DFT results

## Mn$_{23}$C$_6$ (Fm$\bar{3}$m, #225)
DFT-r2SCAN results
mean phonon frequency (Mn): 227 cm-1
mean phonon frequency (C): 445 cm-1

## Rb$_2$SnO$_2$ (P2$_1$2$_1$2$_1$, #19)
DFT-r2SCAN results
mean phonon frequency (Rb): 79 cm-1
mean phonon frequency (Sn): 144 cm-1
mean phonon frequency (O): 334 cm-1

## CdIn2Se4 (P-42m)
r²SCAN+rVV10 results
mean phonon frequency (Cd): 101 cm-1
mean phonon frequency (In): 124 cm-1
mean phonon frequency (Se): 144 cm-1

## SmAuSn (P63mc)
DFT-r2SCAN results
mean phonon frequency (Sm): 105 cm-1
mean phonon frequency (Au): 76 cm-1
mean phonon frequency (Sn): 127 cm-1

## W$_2$SeS$_3$ (Pm, #6)
r²SCAN+rVV10 results
mean phonon frequency (W): 174 cm-1
mean phonon frequency (Se): 205 cm-1
mean phonon frequency (S): 337 cm-1

## Li(O$_2$)$_4$ (R$\bar{3}$m, #166)
r²SCAN+rVV10 results
mean phonon frequency: 371 cm-1
Debye temperature of the mean phonon frequency: 712 K
widest phonon gap: 877 cm-1
zero point energy: 69.0 meV/atom
isochoric specific heat at 298 K: 1.32 J/(g K)

## YCuF6 (R-3)
DFT-r2SCAN results
mean phonon frequency (Y): 182 cm-1
mean phonon frequency (Cu): 292 cm-1
mean phonon frequency (F): 291 cm-1

## MgCuAs (P4/nmm, #129)
DFT-r2SCAN results
mean phonon frequency (Mg): 206 cm-1
mean phonon frequency (Cu): 108 cm-1
mean phonon frequency (As): 153 cm-1